Calculated properties

Q: What does DFT-r2SCAN give for ScPd2Al3 (space group P6/mmm)?
A: The unscreened plasma energy of the conduction electrons is 5.08 eV, the smallest principal Drude plasma energy ħω_p is 4.79 eV, the ħω of the lowest plasmon is 16.64 eV, the α_s (opaque sample) is 43 %, the VLT (10 nm film) is 40 % and the width of the energy range where the principal components of Re ε differ in sign is 0.00 eV.

Task: estimate the DFT-r2SCAN result for MgRh4Ga3 (space group R-3m).
Answer: unscreened plasma energy of the conduction electrons 4.71 eV, smallest principal Drude plasma energy ħω_p 4.58 eV, ħω of the lowest plasmon 19.54 eV, α_s (opaque sample) 47 %, VLT (10 nm film) 26 % and width of the energy range where the principal components of Re ε differ in sign 0.00 eV

Q: What does DFT-r2SCAN give for NbMn4In (space group F-43m)?
A: The unscreened plasma energy of the conduction electrons is 2.26 eV, the ħω of the lowest plasmon is 16.17 eV, the Q_LSP (−ε′/ε″) at 633 nm is 0.18, the α_s (opaque sample) is 38 %, the VLT (10 nm film) is 18 % and the mean imaginary part of the interband dielectric function from 800 to 2500 nm is 50.

Task: estimate the DFT-r2SCAN result for Ca2MgAgN (space group P4/mmm).
Answer: unscreened plasma energy of the conduction electrons 3.94 eV, smallest principal Drude plasma energy ħω_p 3.31 eV, ħω of the lowest plasmon 1.73 eV, width Δ(ħω) of the transparency band above the plasmon 0.00 eV, α_s (opaque sample) 46 % and VLT (10 nm film) 53 %

Q: What does r²SCAN+rVV10 give for Y2N (space group R-3m)?
A: The unscreened plasma energy of the conduction electrons is 2.39 eV, the smallest principal Drude plasma energy ħω_p is 0.41 eV, the ħω of the lowest plasmon is 11.77 eV, the α_s (opaque sample) is 56 %, the VLT (10 nm film) is 51 % and the width of the energy range where the principal components of Re ε differ in sign is 0.00 eV.

Task: estimate the DFT-r2SCAN result for NiInGa2 (space group Cmcm).
Answer: unscreened plasma energy of the conduction electrons 5.82 eV, smallest principal Drude plasma energy ħω_p 5.42 eV, ħω of the lowest plasmon 13.97 eV, Q_LSP (−ε′/ε″) at 633 nm 0.29, α_s (opaque sample) 31 % and VLT (10 nm film) 12 %

Q: What does DFT-r2SCAN give for BaRhPd2Ga4 (space group R-3m)?
A: The unscreened plasma energy of the conduction electrons is 4.60 eV, the smallest principal Drude plasma energy ħω_p is 2.37 eV, the ħω of the lowest plasmon is 12.24 eV, the Q_LSP (−ε′/ε″) at 633 nm is 0.28, the α_s (opaque sample) is 44 % and the VLT (10 nm film) is 39 %.

Q: What does DFT-r2SCAN give for Mg8RuCu2 (space group Immm)?
A: The unscreened plasma energy of the conduction electrons is 4.46 eV, the smallest principal Drude plasma energy ħω_p is 3.03 eV, the ħω of the lowest plasmon is 12.25 eV, the Q_LSP (−ε′/ε″) at 633 nm is 0.39, the α_s (opaque sample) is 32 % and the VLT (10 nm film) is 20 %.

Task: estimate the DFT-r2SCAN result for LuNi2B2 (space group C2/c).
Answer: unscreened plasma energy of the conduction electrons 3.54 eV, smallest principal Drude plasma energy ħω_p 2.70 eV, ħω of the lowest plasmon 17.23 eV, Q_LSP (−ε′/ε″) at 633 nm 0.10, α_s (opaque sample) 44 % and VLT (10 nm film) 29 %

Task: estimate the r²SCAN+rVV10 result for BaIn3Bi4 (space group C2/m).
Answer: unscreened plasma energy of the conduction electrons 4.16 eV, smallest principal Drude plasma energy ħω_p 3.35 eV, ħω of the lowest plasmon 10.56 eV, Q_LSP (−ε′/ε″) at 633 nm 0.43, α_s (opaque sample) 33 % and VLT (10 nm film) 19 %

Q: What does DFT-r2SCAN give for LaHf2CuP4 (space group Cmcm)?
A: The unscreened plasma energy of the conduction electrons is 1.79 eV, the smallest principal Drude plasma energy ħω_p is 1.68 eV, the ħω of the lowest plasmon is 17.23 eV, the α_s (opaque sample) is 55 %, the VLT (10 nm film) is 21 % and the width of the energy range where the principal components of Re ε differ in sign is 0.00 eV.

Q: What does DFT-r2SCAN give for Sc3Ni2In4 (space group P-6)?
A: The unscreened plasma energy of the conduction electrons is 2.94 eV, the smallest principal Drude plasma energy ħω_p is 1.06 eV, the ħω of the lowest plasmon is 12.92 eV, the α_s (opaque sample) is 44 %, the VLT (10 nm film) is 21 % and the width of the energy range where the principal components of Re ε differ in sign is 0.43 eV.

Q: What does DFT-r2SCAN give for YPS (space group P4/nmm)?
A: The unscreened plasma energy of the conduction electrons is 5.01 eV, the smallest principal Drude plasma energy ħω_p is 0.38 eV, the ħω of the lowest plasmon is 18.66 eV, the Q_LSP (−ε′/ε″) at 633 nm is 0.36 and the α_s (opaque sample) is 49 %.

Task: estimate the DFT-r2SCAN result for ThAg5 (space group F-43m).
Answer: unscreened plasma energy of the conduction electrons 3.84 eV, ħω of the lowest plasmon 9.97 eV, Q_LSP (−ε′/ε″) at 633 nm 0.46, α_s (opaque sample) 39 %, VLT (10 nm film) 27 % and mean imaginary part of the interband dielectric function from 800 to 2500 nm 39

Task: estimate the DFT-r2SCAN result for Ca5Ni4 (space group C2/m).
Answer: unscreened plasma energy of the conduction electrons 2.82 eV, smallest principal Drude plasma energy ħω_p 2.48 eV, ħω of the lowest plasmon 7.46 eV, Q_LSP (−ε′/ε″) at 633 nm 0.12, α_s (opaque sample) 44 % and VLT (10 nm film) 31 %

Q: What does DFT-r2SCAN give for Mg5Rh4Au (space group P4/mmm)?
A: The unscreened plasma energy of the conduction electrons is 5.64 eV, the smallest principal Drude plasma energy ħω_p is 5.36 eV, the ħω of the lowest plasmon is 15.08 eV, the Q_LSP (−ε′/ε″) at 633 nm is 0.60, the α_s (opaque sample) is 31 % and the VLT (10 nm film) is 29 %.

Q: What does DFT-r2SCAN give for ScHfB4 (space group P6/mmm)?
A: The unscreened plasma energy of the conduction electrons is 5.50 eV, the smallest principal Drude plasma energy ħω_p is 5.42 eV, the ħω of the lowest plasmon is 1.43 eV, the width Δ(ħω) of the transparency band above the plasmon is 0.00 eV, the α_s (opaque sample) is 50 % and the VLT (10 nm film) is 34 %.

Q: What does DFT-r2SCAN give for CrFe7 (space group I4/mmm)?
A: The unscreened plasma energy of the conduction electrons is 4.17 eV, the smallest principal Drude plasma energy ħω_p is 3.39 eV, the ħω of the lowest plasmon is 9.10 eV, the Q_LSP (−ε′/ε″) at 633 nm is 0.12, the α_s (opaque sample) is 37 % and the VLT (10 nm film) is 17 %.

Q: What does DFT-r2SCAN give for CaRh2Ga2 (space group P4/nmm)?
A: The unscreened plasma energy of the conduction electrons is 3.81 eV, the smallest principal Drude plasma energy ħω_p is 2.83 eV, the ħω of the lowest plasmon is 13.20 eV, the Q_LSP (−ε′/ε″) at 633 nm is 0.49, the α_s (opaque sample) is 36 % and the VLT (10 nm film) is 28 %.

Task: estimate the DFT-r2SCAN result for Ti3CO2 (space group Fddd).
Answer: unscreened plasma energy of the conduction electrons 3.09 eV, smallest principal Drude plasma energy ħω_p 2.44 eV, ħω of the lowest plasmon 11.50 eV, Q_LSP (−ε′/ε″) at 633 nm 0.89, α_s (opaque sample) 33 % and VLT (10 nm film) 37 %

Q: What does DFT-r2SCAN give for Li4Au5 (space group I4/mmm)?
A: The unscreened plasma energy of the conduction electrons is 4.87 eV, the smallest principal Drude plasma energy ħω_p is 4.66 eV, the Q_LSP (−ε′/ε″) at 633 nm is 0.96, the α_s (opaque sample) is 31 %, the VLT (10 nm film) is 34 % and the width of the energy range where the principal components of Re ε differ in sign is 0.00 eV.

Q: What does DFT-r2SCAN give for half-Heusler NbCoSb?
A: The unscreened plasma energy of the conduction electrons is 3.02 eV, the ħω of the lowest plasmon is 18.81 eV, the α_s (opaque sample) is 53 %, the VLT (10 nm film) is 12 % and the mean imaginary part of the interband dielectric function from 800 to 2500 nm is 6.9.

Task: estimate the DFT-r2SCAN result for Mg3NiCu2 (space group Cmmm).
Answer: unscreened plasma energy of the conduction electrons 7.08 eV, smallest principal Drude plasma energy ħω_p 6.86 eV, ħω of the lowest plasmon 13.76 eV, Q_LSP (−ε′/ε″) at 633 nm 0.52, α_s (opaque sample) 24 % and VLT (10 nm film) 20 %

Q: What does DFT-r2SCAN give for Tb5Si3B (space group P63/mcm)?
A: The unscreened plasma energy of the conduction electrons is 2.18 eV, the smallest principal Drude plasma energy ħω_p is 1.66 eV, the ħω of the lowest plasmon is 14.73 eV, the α_s (opaque sample) is 50 %, the VLT (10 nm film) is 31 % and the width of the energy range where the principal components of Re ε differ in sign is 0.00 eV.